First-principles data

* Cu₂Ti₃ (space group I4/mmm, no. 139): revTPSS cell volume V 144.8 Å³, number of formula units Z 2, volume per atom 14.48 Å³
* Co₂H₆PaV (space group R3̄m, no. 166): DFT (r2SCAN) cell volume V (hexagonal axes) 235.5 Å³, number of formula units Z 3
* Ag₄Ba₂BiCa₂Sb₃ (space group Cm, no. 8): PET-MAD-S 1.6 (machine-learned potential) cell volume V 693.3 Å³, number of atoms in the cell 24, volume per atom 28.89 Å³
* BaPb2Bi2Sb2 (space group R-3m): DFT (r2SCAN) cell volume V (hexagonal axes) 780.8 Å³, number of formula units Z 3
* Ga₂SSe₃Tl₂ (space group R3m, no. 160): r2SCAN+D3(BJ) cell volume V (hexagonal axes, 24 atoms) 637.9 Å³, volume per atom 26.58 Å³
* KNaCu2Te2 (space group C2/m): DFT (r2SCAN) cell volume V 313.8 Å³, number of atoms in the cell 12
* Ge5Si4C (space group Imm2): DFT (r2SCAN) cell volume V (Z = 2) 380.9 Å³
* Ba2PtBi6 (space group P-3m1): r2SCAN+rVV10 cell volume V 287.4 Å³, number of atoms in the cell 9, volume per atom 31.93 Å³
* K2Pt4Si (space group I-4m2): DFT (r2SCAN) cell volume V 341.0 Å³, number of formula units Z 2
* O₆Si₂Ti (space group C2, no. 5): MACE-MPA-0 (machine-learned potential) cell volume V 274.0 Å³, number of atoms in the cell 18
* GaInSe₂ (space group Cm, no. 8): hybrid DFT (HSE06) cell volume V 452.1 Å³, number of formula units Z 4
* Hf₂O (space group Pnnm, no. 58): r2SCAN+SOC cell volume V (Z = 2) 91.24 Å³
* CsH₂Rb (space group R3̄m, no. 166): DFT (PBE) cell volume V (hexagonal axes, 12 atoms) 365.1 Å³
* VMn2B4 (space group Immm): DFT (r2SCAN) cell volume V 114.0 Å³, number of atoms in the cell 14
* Al₃CuRh₂ (space group P3m1, no. 156): rMS-RPBEl cell volume V 85.14 Å³, number of atoms in the cell 6
* BaGeSr (space group F4̄3m, no. 216): DFT (r2SCAN) cell volume V 486.1 Å³, number of formula units Z 4
* Te₂V (space group R3m, no. 160): r2SCAN+D3(BJ) cell volume V (hexagonal axes, 9 atoms) 230.8 Å³
* PtS₆SnTi (space group P3m1, no. 156): rev-vdW-DF2 cell volume V (Z = 1) 182.5 Å³
* HfSi₄Ta (space group F222, no. 22): PET-OMat-S (machine-learned potential) cell volume V 370.2 Å³, number of formula units Z 4
* LaO₆PtSb (space group P312, no. 149): hybrid DFT (HSE06) cell volume V 124.6 Å³, number of formula units Z 1
* C₁₂KLi (space group P6/mmm, no. 191): DFT (r2SCAN) cell volume V 143.4 Å³, number of atoms in the cell 14, volume per atom 10.24 Å³
* Cu2AlSb (space group Pmn21): DFT (PBE) cell volume V (8 atoms) 135.5 Å³
* CsKS (space group F-43m): PET-OMat-S+D3(BJ) (machine-learned potential) cell volume V (Z = 4) 470.6 Å³
* CsKNa2Se2 (space group P4mm): optB88-vdW cell volume V 186.7 Å³, number of atoms in the cell 6
* B₄MoV₂ (space group Immm, no. 71): DFT (PBEsol) cell volume V (Z = 2) 122.2 Å³, volume per atom 8.732 Å³
* CoFePd₂ (space group Fm3̄m, no. 225): PET-OMat-S (machine-learned potential) cell volume V 220.1 Å³, number of atoms in the cell 16
* BrK₂NaSe₂ (space group P6₃/mmc, no. 194): r2SCAN+rVV10 cell volume V 380.0 Å³, number of formula units Z 2
* F₇MnNb (space group P2₁/m, no. 11): PBE+U cell volume V (18 atoms) 249.8 Å³
* HgZn3S4 (space group P3m1): Stillinger-Weber (force field) cell volume V 168.5 Å³, number of atoms in the cell 8, volume per atom 21.06 Å³
* BaCa2V2O8 (space group P-3): r2SCAN+U cell volume V 249.3 Å³, number of formula units Z 1
* MgTaPtAu (space group I-4m2): DFT (r2SCAN) cell volume V 531.0 Å³, number of atoms in the cell 32
* Br₇ClNb₃ (space group P3m1, no. 156): r2SCAN+rVV10 cell volume V (11 atoms) 279.1 Å³